First-principles data

According to r²SCAN, the (10-14) surface of CaSnO3 [R-3] (ending in O over 2 O) has an occupied surface-state energy referenced to the valence band top of 0.76 eV and a tensile surface stress τ averaged over in-plane directions of 1.5 N/m.